DFT results

- AlCoMnO₄ in Imma: r2SCAN+U site magnetic moment (max.) 3.36 μB, magnetization 0.00 T, E(lowest non-FM order) − E(FM) -42 meV per magnetic atom
- As₄Ba₃P₂Sr₃ in P6̄2m: r2SCAN+rVV10 zz component of the P electric-field-gradient tensor in its principal axis system 10.0 ×10²¹ V/m², phosphorus electric field gradient (EFG) asymmetry parameter 0.00